DFT results

Ru5V2As [#55] by DFT (r2SCAN) => shear modulus 121 GPa, tensile modulus 316 GPa, Poisson's ratio 0.31, D_calc 10.5 g cm⁻³, bulk modulus (K) 274 GPa, universal elastic anisotropy (A_U) 1.3
Si2CN4 [#41], S atom occupying a N lattice site (S_{N}), site 8b at 0.03 0.09 0.06 by hybrid DFT (HSE06) => zero-phonon line (ZPL) for electron capture at q = +1 3.13 eV, relaxation energy E_rel (electron capture, initial charge +1) 1.43 eV, average phonon energy for electron capture in charge state +1 110 meV, classical NMP barrier (e⁻ capture, initial charge state +1) 0.51 eV, luminescence peak if a centre of charge +1 captures an electron radiatively 1.70 eV, full width at half maximum of the emission band at 300 K for electron capture at charge +1 0.95 eV
baddeleyite-type niobium(V) oxynitride by DFT (r2SCAN) => elastic stiffness C46 -3.4 GPa
BaAl3Ge [I4mm] by DFT (r2SCAN) => intraband plasma frequency 4.28 eV, RMS Fermi velocity 6.09 ×10⁵ m/s, resistivity–mean free path product (ρλ) 18.6 ×10⁻¹⁶ Ω m², lowest free-carrier plasma energy 3.10 eV, max. plasma freq. 4.77 eV, ρλ product along the best axis 16.0 ×10⁻¹⁶ Ω m²
CrGa2Te4 [#164] by DFT (r2SCAN) => formation enthalpy -0.40 eV/atom
crystalline Zr3ScC4 on a-Al2O3 by r²SCAN with HSE06 band edges (remark: a learned potential made the glass; doubtful) => Schottky barrier height for holes 4.773 eV
ordered Ba0.25Ca0.75Pd2 [#156] by DFT (r2SCAN) => ε_2^inter(3 eV) 11, ε_2^inter(5 eV) 5.4
Mg2AgGeTe4 [#121] by r²SCAN+rVV10 => partial DOS of Ag 4d states at E_F per eV and Ag atom 0.10, partial DOS of Ge 4s states at E_F per eV and Ge atom 0.84, partial DOS of Ge 4p states at E_F per eV and Ge atom 0.044, partial DOS of Te 5s states at E_F per eV and Te atom 0.020, partial DOS of Te 5p states at E_F per eV and Te atom 0.68
OsFr3O4 [#139] by hybrid DFT (HSE06) => calculated energy band gap 1.62 eV
Co2TaAs3 [#62] by r²SCAN+rVV10 => maximum on-site magnetic moment 1.61 Bohr magnetons, net magnetization 0.31 T, magnitude of the spin polarization at the Fermi level 44 %, magnetic energy difference ΔE = E_other − E_FM (lowest-energy other order) 14 meV per magnetic atom
Mo2S2SeTe, sheet by DFT-LDA => calculated smallest direct gap 1.459 eV
Ga3Ba3N5 [#15] by r²SCAN+rVV10 => formation enthalpy -0.77 eV/atom
CuPtLa2C [#123] by SevenNet-0 (machine-learned potential) (remark: without LO-TO splitting) => maximum zone-center phonon frequency (no LO-TO splitting) 137 cm-1
SnTi2LaC [#123] by DFT (PBEsol) (remark: without LO-TO splitting) => maximum zone-center phonon frequency (no LO-TO splitting) 515 cm-1
Sn6Ir4Sc [#121] by DFT (r2SCAN) => bulk modulus (K) 140 GPa
BaBSe3 [#12] by r²SCAN+rVV10 => elastic stiffness C46 -1.7 GPa
YAu contact on 3C-SiC(110) by r²SCAN with HSE06 band edges (remark: this method failed its lab check) => Schottky barrier height for electrons 0.75 eV, Schottky barrier height for holes 1.48 eV
In2LiAgTe4 [#82] by PET-OMat-S+D3(BJ) (machine-learned potential) => B_0 33 GPa
Pd6Ca2Sb [#12] by hybrid DFT (HSE06) => calculated energy band gap 0.00 eV
Pd2Ag9Au [P-1] by DFT (r2SCAN) => mean Pd Bader volume 17.0 Å3, mean Ag Bader volume 16.5 Å3, mean Au Bader volume 19.2 Å3
CdCu2SiS4 [#121] by DFT (r2SCAN) => largest linear electro-optic coefficient 1.44 pm/V, largest product of the cubed refractive index and the Pockels coefficient 25.6 pm/V, largest n³r divided by the dielectric constant along the field 2.64 pm/V
Ga4Ni2La3 [#12] by DFT (r2SCAN) => shear modulus 33.3 GPa, tensile modulus 86.3 GPa, Poisson's ratio 0.29, D_calc 6.95 g cm⁻³, bulk modulus (K) 66.6 GPa, universal elastic anisotropy (A_U) 0.42
Al5AgSc6 [#65] by DFT (r2SCAN) => absorption cross section per unit volume of a small sphere in water from 400 to 700 nm 16 μm²/μm³, absorption cross section per unit volume of a small sphere in water from 700 to 1350 nm 3.7 μm²/μm³
amorphous Zn52Ge28W20 oxide by r²SCAN+rVV10 (remark: a learned potential made the glass) => harmonic phonon specific heat at 500 K 0.499 kJ/(kg K), harmonic phonon specific heat at 600 K 0.517 kJ/(kg K)
praseodymium monophosphide [#225], holes in the valence band by r²SCAN+SOC (remark: The undoped crystal's own electrons and holes change the coefficient by 10 μV/K or more up to 10²⁰ per cm³ at 300 K, up to 10²¹ at 600 K and up to 10²¹ at 900 K, and the second set's often at heavier doping and lower temperature too. Those values, of which some even have their sign reversed, hang on the overlap, and on giving electrons and holes the same relaxation time. r2SCAN can close a real gap. In the DFT code and without spin-orbit coupling, HSE06 gives these bands no gap) => Seebeck coefficient at 300 K and a carrier concentration of 1e+18 cm⁻³ -4 μV K⁻¹, Seebeck coefficient at 300 K and a carrier concentration of 1e+19 cm⁻³ -4 μV K⁻¹, Seebeck coefficient at 300 K and a carrier concentration of 1e+20 cm⁻³ -1 μV K⁻¹, Seebeck coefficient at 300 K and a carrier concentration of 1e+21 cm⁻³ 25 μV K⁻¹
BaAgAs [P63/mmc] by r²SCAN+SOC (remark: The undoped crystal's own electrons and holes change the coefficient by 10 μV/K or more up to 10¹⁸ per cm³ at 600 K and up to 10¹⁹ at 900 K, and the second set's often at heavier doping and lower temperature too. Those values hang on the gap, and on giving electrons and holes the same relaxation time. r2SCAN usually makes a gap too narrow. HSE06 gives these bands a gap of 0.65 eV) => σ/τ (undoped, 300 K) 0.00054 ×10¹⁸ per Ω m s, σ/τ (undoped, 600 K) 0.084 ×10¹⁸ per Ω m s, σ/τ (undoped, 900 K) 0.70 ×10¹⁸ per Ω m s
AuHf4C2 [#63] by DFT (r2SCAN) => DOS at the Fermi level (SOC included) 0.38 per eV per atom
Zn2Ag2Sc [#8] by DFT (r2SCAN) => intraband plasma frequency 4.59 eV, RMS Fermi velocity 6.78 ×10⁵ m/s, resistivity–mean free path product (ρλ) 16.6 ×10⁻¹⁶ Ω m², lowest free-carrier plasma energy 4.19 eV, max. plasma freq. 4.78 eV, ρλ product along the best axis 15.1 ×10⁻¹⁶ Ω m²
Cd2CuF8 [#12] by hybrid DFT (HSE06) => calculated energy band gap 0.94 eV
pyrite-type iridium(IV) sulfide by DFT (r2SCAN) => near-Fermi-level density of states (DOS, window half-width ≈ 0.4 eV) 0.654 states/eV per atom, Hill shear modulus 101.5 GPa, Hill Young's modulus E_H 256.5 GPa, single-crystal elastic constant C11 323.8 GPa, single-crystal elastic constant C12 109.4 GPa, single-crystal elastic constant C44 97.83 GPa
AgKP2O6 [#14] by r²SCAN shifted to the HSE06 gap => absorption threshold for vertical transitions at α = 1 μm⁻¹ 5.62 eV, calculated optical absorption onset relative to E_g 0.84 eV, absorption threshold for vertical transitions at α = 10 μm⁻¹ 7.96 eV, 589 nm absorption coefficient due to k-conserving transitions 0.00 per μm, ideal solar cell efficiency for a 0.5 μm thick absorber with direct absorption only 0.0 %
GaLi2Rb3F9 [#164] by DFT (r2SCAN) => reflectance (λ = 450 nm) 3 %, reflectance (λ = 550 nm) 2 %, reflectance (λ = 633 nm) 2 %, reflectance (λ = 650 nm) 2 %